Calculated properties

Within PBEsol, CdTa3B8 (P6/mmm) is found to have a unit cell volume of 117.5 Å³ and a number of atoms in the cell of 12.

Within PBE, cubic Ge1 Hf3 (Pm-3n, #223) is found to have a unit cell volume (8 atoms) of 161.2 Å³.

trigonal Cu3 In2 (P-3m1, #164) was studied in r²SCAN+SOC, where its unit cell volume (5 atoms) equals 83.02 Å³ and its volume per atom equals 16.60 Å³.

Within LDA, hexagonal As1 Ba1 Li1 (P-6m2, #187) is found to have a unit cell volume (Z = 1) of 76.50 Å³.

Within r2SCAN, monoclinic La1 Nb1 S4 (C2/c, #15) is found to have a unit cell volume of 567.2 Å³ and a number of atoms in the cell of 24.

Within r²SCAN+rVV10, Sr2PBr (R-3m) is found to have a unit cell volume (hexagonal axes) of 376.8 Å³ and a number of formula units Z of 3.

orthorhombic Rh3 Si4 (Pnma, #62) was studied in r2SCAN, where its unit cell volume equals 397.0 Å³ and its number of formula units Z equals 4.

Within PBEsol, monoclinic Br6 Na3 V1 (C2, #5) is found to have a unit cell volume (Z = 2) of 572.7 Å³.

Within SevenNet-0 (machine-learned potential), gamma-trisilicon tetranitride (Fd-3m, #227) is found to have a unit cell volume (56 atoms) of 472.8 Å³ and a volume per atom of 8.443 Å³.

Within r2SCAN, cubic Co6 Mn1 Ni1 (Fm-3m, #225) is found to have a unit cell volume of 359.7 Å³ and a number of atoms in the cell of 32.

Within HSE06, monoclinic Au2 Cd1 S2 Se1 Si1 Te1 (Cm, #8) is found to have a unit cell volume of 407.8 Å³, a number of atoms in the cell of 16 and a volume per atom of 25.49 Å³.

Within BLYP, cubic perovskite barium metatitanate is found to have a unit cell volume of 67.15 Å³ and a number of atoms in the cell of 5.

Within r²SCAN+U, monoclinic K2 Ni1 O4 Sn1 (C2, #5) is found to have a unit cell volume (16 atoms) of 257.0 Å³ and a volume per atom of 16.06 Å³.

trigonal Al1 P2 Sc1 (P3m1, #156) was studied in PBE, where its unit cell volume (Z = 1) equals 94.23 Å³.

Within vdW-DF-cx, tetragonal O2 Sn1 Zn1 (P4mm, #99) is found to have a unit cell volume (4 atoms) of 65.57 Å³.

tetragonal Ni2 S1 Se1 (P42/mcm, #132) was studied in PET-OMat-S (machine-learned potential), where its unit cell volume equals 138.0 Å³, its number of formula units Z equals 2 and its volume per atom equals 17.25 Å³.

Within r2SCAN, tetragonal Al4 In1 Rh5 (P4/mmm, #123) is found to have a unit cell volume of 138.7 Å³ and a number of formula units Z of 1.

Ca2SCl2 (P-3m1) was studied in vdW-DF3-opt2, where its unit cell volume equals 126.0 Å³ and its number of formula units Z equals 1.

Within r2SCAN, TaRuNiCu (Pmmm) is found to have a unit cell volume (Z = 1) of 52.71 Å³.

tetragonal Pd2 Sb2 Y1 (P4/nmm, #129) was studied in PBE, where its unit cell volume (Z = 2) equals 225.1 Å³.

Within PBE, tetragonal Al4 Cu1 (P4/mcc, #124) is found to have a unit cell volume (10 atoms) of 163.9 Å³.

orthorhombic Ba1 H2 Si1 (Pnma, #62) was studied in r²SCAN+rVV10, where its unit cell volume (Z = 4) equals 287.0 Å³.

CdGeO2 (Pnma) was studied in rev-vdW-DF2, where its unit cell volume (Z = 4) equals 242.3 Å³ and its volume per atom equals 15.15 Å³.

V2O3(SO4)2 (C2) was studied in r²SCAN+rVV10, where its unit cell volume (30 atoms) equals 355.2 Å³ and its volume per atom equals 11.84 Å³.

Within HSEsol, monoclinic Ag1 Au1 Ta10 (C2/m, #12) is found to have a unit cell volume of 418.4 Å³ and a number of formula units Z of 2.

Within r2SCAN, tetragonal Ge3 Sr1 (I4/mmm, #139) is found to have a unit cell volume of 729.0 Å³ and a number of formula units Z of 8.

Within r2SCAN, tetragonal Bi1 Ca1 N1 Sr2 (P4/mmm, #123) is found to have a unit cell volume (Z = 1) of 134.7 Å³ and a volume per atom of 26.94 Å³.

Within PET-MAD-S 1.6 (machine-learned potential), monoclinic As1 Cd1 P1 (C2, #5) (remark: doubtful: it relaxed to a cell whose proportions differ from the given one's by over 8%) is found to have a unit cell volume (12 atoms) of 261.0 Å³.

trigonal Al1 Au1 Be2 O4 (P-3m1, #164) was studied in r2SCAN, where its unit cell volume equals 143.4 Å³ and its number of atoms in the cell equals 16.

Within PET-OMat-S (machine-learned potential), tetragonal Mo1 W8 (I4/mmm, #139) is found to have a unit cell volume (18 atoms) of 290.3 Å³ and a volume per atom of 16.13 Å³.

Within PBE+D3(BJ), monoclinic S4 Sn1 Zr1 (P2/m, #10) is found to have a unit cell volume of 133.5 Å³ and a number of atoms in the cell of 6.

triclinic C12H32S2Si4 (P-1, #2) was studied in r²SCAN+rVV10, where its unit cell volume equals 490.0 Å³ and its number of formula units Z equals 1.